First-principles data

At the r²SCAN level, monoclinic UPu5P6 (C2/m) shows an average U Bader charge of 1.75 e, an average Pu Bader charge of 1.56 e and an average P Bader charge of -1.59 e.